First-principles data

When Sc₂InTe (R3̄m, rhombohedral) is calculated with DFT-PBEsol, the E_f is -0.7 eV atom⁻¹.

When AlIn₃Sb₂Bi₂ (Fmm2, orthorhombic) is calculated with DFT (r2SCAN), the E_f is -0.1 eV atom⁻¹.